r²SCAN gives Mg3Rh2Ga4 (C2/m) an average volume per atom of 16.4 Å³ per atom.